According to r2SCAN, LaIrZnGe2 (space group I-4m2) has a reflectance at 450 nm of 50 %, a reflectance at 550 nm of 50 %, a reflectance at 633 nm of 50 % and a reflectance at 650 nm of 51 %.
According to DD-RSH-CAM, the Zr_La defect in La₄Al₂O₉ (space group P2₁/c, no. 14) (4e (0.47, 0.58, 0.19)) has a transition level ε(0/+) measured from the VBM of 6.10 eV, a transition level ε(0/+) measured down from the CBM of 1.10 eV, a transition level ε(-/0) measured from the VBM of 6.62 eV and a transition level ε(-/0) measured down from the CBM of 0.59 eV.
According to r2SCAN+SOC, holes in KNaNdTaO₅ (space group P4/nmm, no. 129) has a (S²σ/τ)_max at T = 300 K of 6.3 ×10¹⁰ W/(m K² s), a (S²σ/τ)_max at T = 600 K of 13 ×10¹⁰ W/(m K² s) and a (S²σ/τ)_max at T = 900 K of 20 ×10¹⁰ W/(m K² s).
According to PBEsol, CdIn₂GeSb₂As₂ (space group Fmm2, no. 42) has a bulk modulus B0 of 50 GPa.